Calculated properties

GaO<sub>3</sub>Sc (space group R-3, #148) / GGA-PBE / cell volume V (hexagonal axes, Z = 6) 330.7 Å³
As<sub>2</sub>CdSn<sub>2</sub> (space group C2, #5) / r²SCAN+rVV10 / conventional cell volume (60 atoms) 1758 Å³
TaMoSe4 (space group Pmmn) / PBE+D3(BJ) / unit cell volume 245.4 Å³ / number of formula units Z 2
BeHP (space group C2/m, #12) / r²SCAN+rVV10 / unit-cell volume 152.4 Å³ / number of formula units Z 4 / volume per atom 12.70 Å³
Ba2SrTi3O9 (space group P4mm) / LDA / volume of the unit cell (Z = 1) 180.2 Å³
orthorhombic OsB2 (space group Pmmn) / rMS-RPBEl / cell volume (Z = 2) 55.02 Å³ / volume per atom 9.170 Å³
AsPSe<sub>10</sub>Ti<sub>2</sub>Tl<sub>2</sub> (space group Cm, #8) / rev-vdW-DF2 / unit cell volume (Z = 2) 879.8 Å³ / volume per atom 27.49 Å³
Ge<sub>2</sub>LaO<sub>7</sub>Sc (space group C2, #5) / HSE / unit cell volume (22 atoms) 302.3 Å³
AlCuGe (space group F-43m, #216) / GGA-PBEsol / cell volume 198.3 Å³ / number of formula units Z 4 / volume per atom 16.52 Å³
Ga5P3As2 (space group R3m) / GFN1-xTB (tight binding) / unit-cell volume (hexagonal axes) 691.4 Å³ / number of formula units Z 3 / volume per atom 23.05 Å³
Ag<sub>3</sub>Ge<sub>4</sub>PdPt<sub>8</sub> (space group Cm, #8) / r²SCAN+D3(BJ) / unit cell volume (Z = 2) 497.0 Å³
Br<sub>2</sub>Cl<sub>9</sub>Cs<sub>4</sub>ISb<sub>2</sub> (space group I-4m2, #119) / r²SCAN / volume of the conventional unit cell 2488 Å³ / number of formula units Z 4
Ba2SrSn3O9 (space group Cmmm) / SevenNet-0 (machine-learned potential) / volume of the conventional unit cell (30 atoms) 432.7 Å³
Ge3Si (space group P3m1) / rSCAN / cell volume V (8 atoms) 177.2 Å³
ScMgB (space group Cmcm) / r²SCAN / conventional cell volume 200.5 Å³ / number of formula units Z 4
GeLi<sub>8</sub>O<sub>8</sub>Si (space group Amm2, #38) / GGA-PBE / volume of the conventional unit cell 343.5 Å³ / number of formula units Z 2 / volume per atom 9.542 Å³
C14 Laves phase Fe<sub>2</sub>Nb / GGA-PBE / volume of the unit cell 157.1 Å³ / number of atoms in the cell 12
Ag<sub>2</sub>BaSe<sub>2</sub> (space group I4/mmm, #139) / GGA-PBE / conventional cell volume (Z = 2) 255.3 Å³ / volume per atom 25.53 Å³
LaOSn (space group P4/nmm, #129) / rev-vdW-DF2 / volume of the unit cell 138.9 Å³ / number of atoms in the cell 6
9R Cu / GFN1-xTB (tight binding) / unit-cell volume (hexagonal axes) 125.8 Å³ / number of atoms in the cell 9
BrCsF<sub>2</sub> (space group R-3m, #166) / SevenNet-l3i5 (machine-learned potential) (remark: doubtful: it relaxed to a cell whose proportions differ from the given one's by over 8%) / unit cell volume (hexagonal axes, Z = 3) 381.2 Å³
MoO<sub>4</sub>Ta (space group P-42<sub>1</sub>m, #113) / GGA-PBEsol / unit cell volume 135.3 Å³ / number of atoms in the cell 12
Fe<sub>2</sub>LaNi<sub>3</sub> (space group P6/mmm, #191) / r²SCAN / unit cell volume (Z = 1) 89.28 Å³
alpha-ZnP2O6 (space group C2/c) / r²SCANh / volume of the unit cell 406.8 Å³ / number of formula units Z 4
Ge<sub>3</sub>Li<sub>2</sub>N<sub>4</sub>O (space group Cm, #8) / r²SCAN / unit cell volume (Z = 2) 217.2 Å³
Ca<sub>2</sub>EuNi<sub>3</sub>Si<sub>3</sub> (space group P-62m, #189) / GGA-PBE / unit cell volume 176.6 Å³ / number of atoms in the cell 9 / volume per atom 19.62 Å³
NpOs<sub>2</sub>Si<sub>2</sub> (space group I4/mmm, #139) / PET-OMat-S (machine-learned potential) / unit cell volume (Z = 2) 168.3 Å³
AuCl<sub>2</sub>Li (space group Ibam, #72) / r²SCAN+rVV10 / unit cell volume 347.0 Å³ / number of formula units Z 4
B<sub>2</sub>CoIr<sub>2</sub>Sc (space group Cccm, #66) / r²SCAN+SOC / conventional cell volume (Z = 4) 288.1 Å³
RuSn (space group Pm-3m, #221) / PET-OMat-S (machine-learned potential) / conventional cell volume (Z = 1) 34.01 Å³ / volume per atom 17.01 Å³
Heusler Cu<sub>2</sub>InTi / r²SCAN / cell volume 238.5 Å³ / number of formula units Z 4 / volume per atom 14.90 Å³
Ba2Ca2Au4BiSb3 (space group Cm) / GGA-PBEsol / volume of the unit cell (24 atoms) 652.5 Å³